Calculated properties

Formula & Space group & Method & Result \\
\hline
LiSr2NSe & P4/mmm & vdW-DF3-opt1 & unit cell volume 105.3 Å³; number of formula units Z 1 \\
LaYLu$_{2}$O$_{6}$ & P4/mmm & PBEsol & cell volume V (10 atoms) 146.1 Å³ \\
SrCa$_{2}$N$_{2}$ & P-3m1 & HSE06 & volume of the unit cell (5 atoms) 92.80 Å³ \\
Cs$_{2}$Ag$_{2}$TiS$_{4}$ & P4$_{2}$/mcm & MS2 & cell volume 501.8 Å³; number of formula units Z 2; volume per atom 27.88 Å³ \\
Sr3Ag7In2 & R-3m & r2SCAN & unit cell volume (hexagonal axes) 853.9 Å³; number of atoms in the cell 36 \\
ScTiRe$_{4}$ & F-43m & MS1 & unit-cell volume 394.0 Å³; number of formula units Z 4 \\
HfTi3Si4 & P21/m & MACE-MPA-0 (machine-learned potential) & cell volume (16 atoms) 246.2 Å³; volume per atom 15.39 Å³ \\
Na5C4S2 & P-3m1 & r2SCAN & volume of the unit cell (Z = 3) 622.4 Å³; volume per atom 18.86 Å³ \\